Calculated properties

monoclinic Pb2TeO5 (C2/c, #15)
functional: r2SCAN+rVV10
enthalpy of formation: -1.33 eV atom⁻¹

trigonal Sr2CdO3 (P-3m1, #164)
functional: r²SCAN
enthalpy of formation: -2.39 eV atom⁻¹

tetragonal PtInGe (P4/nmm, #129)
functional: r²SCAN
enthalpy of formation: -0.45 eV atom⁻¹

LiScF4 (I41/a)
functional: r²SCAN
enthalpy of formation: -3.92 eV atom⁻¹